DFT results

Compound, Space group, System, Theory, Remark, Result, observed
silver indium telluride, "Pca21, No. 29", -, evGW0@r²SCAN, -, strong-absorption onset (α = 10 μm⁻¹) 1.573 eV; power reflection coefficient at 589 nm 30.72 %; real refractive index (589 nm) 3.073; imaginary part of the refractive index at 589 nm 1.075; real refractive index (193 nm) 1.415; imaginary part of the refractive index at 193 nm 2.071, "AgInTe2 (chalcopyrite, I-42d): refractive index = 3.4"
CoBaIO6, "P312, No. 149", -, r2SCAN, -, electron mass m* in the basal (ab) plane 1.8 m_0; effective electron mass in the c direction 7.2 m_0, -
Ga2SbAs3, "R3m, No. 160", -, r²SCAN+rVV10, -, E_f -0.2 eV/atom, -
GdAgTe2, P-421m, -, r²SCAN+rVV10, -, minimum silver–tellurium bond distance d_min 2.90 angstrom; minimum gadolinium–tellurium bond distance d_min 3.03 angstrom, -
Sc3S4, "C2/m, No. 12", -, r2SCAN, -, superconducting T_c for a Coulomb pseudopotential of 0.10 0.00 K; superconducting T_c for a Coulomb pseudopotential of 0.16 0.00 K, -
Sn2V2S5Se3, "Pm, No. 6", "chlorine replacing selenium (site 2 of 3), substitution level 1/6", rVV10, "doubtful: the cells may differ in a second way, such as a distortion that only some of them made, so their differences needn't come from the stated change", average DOS within approximately ±0.4 eV of the Fermi level 0.485 states/eV per atom; spin polarization P close to the Fermi level 55.16 %, -
Zr3YN4, "Pm-3m, No. 221", -, "phonons alone in r²SCAN, at 300 K", -, electron MFP at 300 K from r²SCAN 5.4 nm, -
GdRbP4O12, "P21/c, No. 14", -, r2SCAN, -, Weiss temperature -0.074 K, -
cubic gallium phosphide, -, phosphorus-site vacancy, DD-RSH-CAM, further charges may be stable, ZPL position for hole capture by a center of charge 0 1.35 eV; structural relaxation energy after a defect of charge 0 captures a hole 0.36 eV; mean phonon energy ħω for hole capture at q = 0 20 meV; lower limit of the Huang-Rhys parameter for hole capture at q = 0 17.8; classical activation energy for non-radiative capture of a hole by the defect with charge 0 0.67 eV; vertical emission energy for radiative hole capture by the 0 state 0.99 eV, -
In0.125Ga0.875As/Al0.0625Ga0.9375As0.5P0.5 on GaAs(001), -, -, HSE06 + spin-orbit coupling, -, conduction band lineup (Al0.0625Ga0.9375As0.5P0.5 measured from In0.125Ga0.875As) 0.412 eV; valence band lineup (In0.125Ga0.875As measured from Al0.0625Ga0.9375As0.5P0.5) 0.249 eV; computed band gap of In0.125Ga0.875As 1.09 eV; computed band gap of Al0.0625Ga0.9375As0.5P0.5 1.75 eV, -
LaSb2, Cmce, -, r²SCAN+rVV10, -, crystallographic density D_x 6.90 g/cc; energy relative to competing phases -10 meV/atom; cohesive energy per atom 4.32 eV/atom; density of states at the Fermi level 0.27 per eV per atom, -
Ir2Ba7O13, "P1, No. 1", -, r2SCAN, -, E_f -2.2 eV/atom, -
AlGa4N2P3, "R3m, No. 160", -, HSE12s, -, computed band gap 0.0 eV, -
HgBa2O2I2, "C2/m, No. 12", -, HSEsol, -, magnetic moment 0.0 μB per atom, -
Ag2MgSiSe3S, Cm, N on S's site, DD-RSH-CAM, further charges may be stable, (-1/0) defect level above the top of the valence band 0.53 eV; (-1/0) defect level below the bottom of the conduction band 1.90 eV, -
Be4Te3Se, "P-4m2, No. 115", nitrogen replacing selenium, r²SCAN with HSE06 band edges, -, (-1/0) defect level above the top of the valence band 0.10 eV; (-1/0) defect level below the bottom of the conduction band 2.53 eV, -
NaLi2Zr3Rh3Sn3, Imm2, at 12 GPa, PET-MAD-S 1.6+D3(BJ) (machine-learned potential), -, lowest zone-center optical phonon frequency (negative if imaginary) 90.06 cm-1, -
CoErC2, "Amm2, No. 38", -, r2SCAN, -, average on-site force constant of Er 149 N/m; average on-site force constant of Co 254 N/m; average on-site force constant of C 355 N/m, -
Cl on an interstitial site at the C54-TiSi2(311)/Si(111) interface, -, at a coverage of 1.3 × 10¹⁴ atoms cm⁻², HSE06, another sort of site lies lower; the contact is strongly strained; an idealized interface; the same calculation in r2SCAN failed its lab check, "energy of an interstitial in bulk Si relative to the main interface site 1.82 eV; E(Si site, 2nd atomic layer of Si) − E(main interface site) -1.02 eV; energy of an interstitial at the interface relative to the main interface site 0.00 eV; interstitial impurity energy in bulk C54-TiSi2 relative to the main interface site 3.55 eV", -
Zn8Mg24Te31S, "R3m, No. 160", -, HSEsol, -, computed electronic band gap E_g with SOC included 2.37 eV; crystallographic density D_x 4.20 g/cc; energy relative to competing phases 22 meV/atom, -
C6H18Cl4P2Re, "P21/c, No. 14", -, r²SCAN+rVV10, -, occupied H 1s band centre relative to the VBM -5.24 eV; occupation n_3p per Cl atom 5.4; occupied Cl 3p band centre relative to the VBM -2.82 eV, -
AlHf2N MAX phase, -, -, PBEsol + spin-orbit coupling, -, electrical resistivity at 300 K 20 micro-ohm cm, -
SnW2S3Se3, "Cm, No. 8", "biaxial ε_∥ = +1.6%, (001) plane", r²SCAN+rVV10, -, computed direct band gap 0.451 eV, -
MoTaZr2C4, "P1, No. 1", -, BLYP, -, average DOS within approximately ±0.4 eV of the Fermi level 0.379 states/eV per atom, -
Ba4CaCu2O6(CO3), Amm2, -, r2SCAN, -, largest ω_LO among the polar modes 1469 cm-1, -
IrMg8, "I4/mmm, No. 139", -, r2SCAN, -, interband imaginary permittivity ε″ at 0.5 eV 103; interband imaginary permittivity ε″ at 0.75 eV 77; interband imaginary permittivity ε″ at 1 eV 48; interband imaginary permittivity ε″ at 1.25 eV 32; interband imaginary permittivity ε″ at 1.5 eV 25; interband imaginary permittivity ε″ at 2 eV 21, -
PuBr2, "P-3m1, No. 164", -, r²SCAN+rVV10, -, Pu spin moment magnitude (with SOC) 5.05 μB; net spin magnetisation including spin-orbit coupling 5.86 μB per formula unit, -
Fe2O5Te, "P21/c, No. 14", -, "r²SCAN+U, with HSE06's ε∞", -, ε(0) 17, -
VH2Cl6, "C2, No. 5", -, r²SCAN+U+rVV10, -, distance to the convex hull 12 meV/atom; crystallographic density D_x 2.07 g/cc, -
ReV, "Pm-3m, No. 221", -, r2SCAN, -, crystallographic density D_x 14.26 g/cc; average nearest-neighbor distance 2.618 angstrom; length of lattice vector a 3.023 angstrom; mean bond length between the Re site and its 8 nearest neighbours 2.618 angstrom, -
BaZnFeF7, P21/c, -, HSE06, -, maximum absolute local magnetic moment on Fe (atomic-sphere integration) 4.07 μB; maximum absolute local magnetic moment on F (atomic-sphere integration) 0.12 μB, -
Zr2SiGeO8, "I-4m2, No. 119", -, r2SCAN, without LO-TO splitting, highest phonon wavenumber at q = 0 (without LO–TO splitting) 974 cm-1, -